Calculations on CaBe2Te3 (Imm2) with HSE06 yield a magnetic moment per atom of 0.00 μ_B/atom.
Calculations on Bi$_{24}$O$_{32}$(BO$_4$)(BO$_3$) (R3) with r2SCAN yield a magnetic moment per atom of 0.00 μ_B/atom.
With r2SCAN, we obtain for K$_2$CdNp$_3$O$_{12}$ (C2/m) a magnetic moment per atom of 0.00 μ_B/atom.
With r2SCAN, we obtain for La5Co2Zn (I4/mcm) a magnetic moment per atom of 0.00 μ_B/atom.
With r²SCAN+rVV10, we obtain for C10H18Cl4N4O2W (C2/c) a magnetic moment per atom of 0.00 μ_B/atom.
With PBEsol, we obtain for Ni$_3$Pd$_5$Ag (I4mm) (remark: the magnetic order is undecided) a magnetic moment per atom of 0.41 μ_B/atom.
With r2SCAN, we obtain for Tl$_2$CuCdScTe$_4$ (C2/m) a magnetic moment per atom of 0.00 μ_B/atom.
With r2SCAN, we obtain for LiSr$_2$RuO$_6$ (P2$_1$/c) a magnetic moment per atom of 0.10 μ_B/atom.